DFT results

Compound  Space group  Method  Harmonic heat capacity at 298 K by r2SCAN [J/(mol K)]
BaSiTeO6  P312, no. 149  r2SCAN+rVV10, harmonic, at constant volume  154.8